DFT results

* Hf3CoN (space group Cmcm): DFT (r2SCAN) (remark: metallic, and in good metals electrons carry most of the heat) bulk/shear modulus ratio 1.68, longitudinal wave velocity 4.97 km s⁻¹, speed of sound (transverse waves) 2.86 km s⁻¹, mean acoustic wave velocity 3.18 km s⁻¹, Debye temperature 380 K, κph,min 0.96 W m-1 K-1
* SnGaCuSe4 (space group I-4): r²SCAN+rVV10 bulk/shear modulus ratio 1.76, longitudinal wave velocity 3.69 km s⁻¹, speed of sound (transverse waves) 2.10 km s⁻¹, mean acoustic wave velocity 2.34 km s⁻¹, Debye temperature 239 K, κph,min 0.52 W m-1 K-1
* Y6C2Bi3 (space group I4/mmm): r²SCAN+rVV10 (remark: metallic, and in good metals electrons carry most of the heat) bulk/shear modulus ratio 1.77, longitudinal wave velocity 4.17 km s⁻¹, speed of sound (transverse waves) 2.37 km s⁻¹, mean acoustic wave velocity 2.63 km s⁻¹, Debye temperature 264 K, κph,min 0.56 W m-1 K-1
* NbSbO4 (space group P-1): DFT (r2SCAN) bulk/shear modulus ratio 1.66, longitudinal wave velocity 4.57 km s⁻¹, speed of sound (transverse waves) 2.64 km s⁻¹, mean acoustic wave velocity 2.93 km s⁻¹, Debye temperature 363 K, κph,min 0.95 W m-1 K-1
* GaY2CaO (space group P4/mmm): DFT (r2SCAN) (remark: metallic, and in good metals electrons carry most of the heat) bulk/shear modulus ratio 1.39, longitudinal wave velocity 5.69 km s⁻¹, speed of sound (transverse waves) 3.45 km s⁻¹, mean acoustic wave velocity 3.81 km s⁻¹, Debye temperature 413 K, κph,min 0.93 W m-1 K-1
* BaHfWN4 (space group P21/m): DFT (r2SCAN) bulk/shear modulus ratio 3.66, longitudinal wave velocity 3.68 km s⁻¹, speed of sound (transverse waves) 1.65 km s⁻¹, mean acoustic wave velocity 1.86 km s⁻¹, Debye temperature 216 K, κph,min 0.59 W m-1 K-1
* Ba3CeRe2N8 (space group P-3m1): DFT (r2SCAN) bulk/shear modulus ratio 1.95, longitudinal wave velocity 4.60 km s⁻¹, speed of sound (transverse waves) 2.54 km s⁻¹, mean acoustic wave velocity 2.83 km s⁻¹, Debye temperature 321 K, κph,min 0.78 W m-1 K-1
* CoZr2Ge2 (space group C2/m): DFT (r2SCAN) (remark: metallic, and in good metals electrons carry most of the heat) bulk/shear modulus ratio 1.66, longitudinal wave velocity 5.91 km s⁻¹, speed of sound (transverse waves) 3.42 km s⁻¹, mean acoustic wave velocity 3.79 km s⁻¹, Debye temperature 440 K, κph,min 1.1 W m-1 K-1
* Ti3Pt4Si4 (space group Immm): DFT (r2SCAN) (remark: metallic, and in good metals electrons carry most of the heat) bulk/shear modulus ratio 2.39, longitudinal wave velocity 5.41 km s⁻¹, speed of sound (transverse waves) 2.81 km s⁻¹, mean acoustic wave velocity 3.14 km s⁻¹, Debye temperature 377 K, κph,min 1.0 W m-1 K-1
* SnBa3N (space group P63/mmc): r²SCAN+rVV10 (remark: metallic, and in good metals electrons carry most of the heat) bulk/shear modulus ratio 2.72, longitudinal wave velocity 2.66 km s⁻¹, speed of sound (transverse waves) 1.32 km s⁻¹, mean acoustic wave velocity 1.49 km s⁻¹, Debye temperature 137 K, κph,min 0.28 W m-1 K-1
* Ta3ZrN6 (space group P21/m): DFT (r2SCAN) (remark: metallic, and in good metals electrons carry most of the heat) bulk/shear modulus ratio 1.96, longitudinal wave velocity 6.75 km s⁻¹, speed of sound (transverse waves) 3.72 km s⁻¹, mean acoustic wave velocity 4.14 km s⁻¹, Debye temperature 555 K, κph,min 1.6 W m-1 K-1
* SnCdAg2Se4 (space group I-42m): r²SCAN+rVV10 bulk/shear modulus ratio 4.68, longitudinal wave velocity 3.44 km s⁻¹, speed of sound (transverse waves) 1.40 km s⁻¹, mean acoustic wave velocity 1.59 km s⁻¹, Debye temperature 156 K, κph,min 0.38 W m-1 K-1
* Y2Ti2O5Se2 (space group I4/mmm): DFT (r2SCAN) bulk/shear modulus ratio 1.48, longitudinal wave velocity 5.53 km s⁻¹, speed of sound (transverse waves) 3.30 km s⁻¹, mean acoustic wave velocity 3.65 km s⁻¹, Debye temperature 433 K, κph,min 1.1 W m-1 K-1
* HgCd3Te4 (space group P-4m2): r²SCAN+rVV10 bulk/shear modulus ratio 3.17, longitudinal wave velocity 3.11 km s⁻¹, speed of sound (transverse waves) 1.47 km s⁻¹, mean acoustic wave velocity 1.65 km s⁻¹, Debye temperature 151 K, κph,min 0.32 W m-1 K-1
* Ag3HfSc4 (space group P4/mmm): DFT (r2SCAN) (remark: metallic, and in good metals electrons carry most of the heat) bulk/shear modulus ratio 2.43, longitudinal wave velocity 4.38 km s⁻¹, speed of sound (transverse waves) 2.26 km s⁻¹, mean acoustic wave velocity 2.53 km s⁻¹, Debye temperature 274 K, κph,min 0.66 W m-1 K-1
* SnVLa (space group P4/nmm): DFT (r2SCAN) (remark: metallic, and in good metals electrons carry most of the heat) bulk/shear modulus ratio 1.93, longitudinal wave velocity 4.04 km s⁻¹, speed of sound (transverse waves) 2.24 km s⁻¹, mean acoustic wave velocity 2.49 km s⁻¹, Debye temperature 246 K, κph,min 0.52 W m-1 K-1